N_S in 2H-moly disulfide was studied in HSE06 hybrid DFT, where its defect magnetic moment μ in the q = 0 state equals 1 Bohr magnetons and its defect magnetic moment μ in the q = -1 state equals 0 Bohr magnetons.
The (Si_Ga–S_N) defect complex in gallium mononitride was studied in HSE06 hybrid DFT, where its defect magnetic moment μ in the q = +2 state equals 0 Bohr magnetons.
In on Si's site next to interstitial Co in diamond cubic Si (space group Fd-3m) was studied in HSE06 hybrid DFT, where its defect magnetic moment μ in the q = 0 state equals 2 Bohr magnetons.
The (Si_Zr–Sc_Zr) defect complex in monoclinic zirconium(IV) oxide (space group P21/c) was studied in HSE06 hybrid DFT (remark: some electrons of Sc_Zr–Si_Zr(-3) may be the host's own), where its defect magnetic moment μ in the q = -3 state equals 0 Bohr magnetons.
Within HSE06 hybrid DFT, La on Ca's site next to O on F's site in CaF2 (space group Fm-3m) is found to have a defect magnetic moment μ in the q = +1 state of 1 Bohr magnetons and a defect magnetic moment μ in the q = 0 state of 0 Bohr magnetons.
The (v_Al–Y_Al) defect complex in aluminium nitride was studied in HSE06 hybrid DFT (remark: Y_Al–v_Al can rearrange into a lower defect), where its defect magnetic moment μ in the q = -1 state equals 2 Bohr magnetons, its defect magnetic moment μ in the q = -2 state equals 1 Bohr magnetons and its defect magnetic moment μ in the q = -3 state equals 0 Bohr magnetons.
The (Y_Zr–Al_Hf) defect complex in hafnium zirconate (space group Pc) (an ordered alloy) was studied in HSE06 hybrid DFT (remark: the host may rearrange around Al_Hf–Y_Zr(0)), where its defect magnetic moment μ in the q = 0 state equals 0 Bohr magnetons.
Within HSE06 hybrid DFT, the (Ti_Hf–C_O) defect complex in baddeleyite-type hafnium(IV) oxide is found to have a defect magnetic moment μ in the q = +4 state of 0 Bohr magnetons, a defect magnetic moment μ in the q = +2 state of 0 Bohr magnetons and a defect magnetic moment μ in the q = -2 state of 0 Bohr magnetons.